Calculations on YSiBO5 [P31] with r²SCAN yield an ordinary index of refraction no (E ⊥ c) of 1.784 and a refractive index for light polarized along the c axis of 1.802.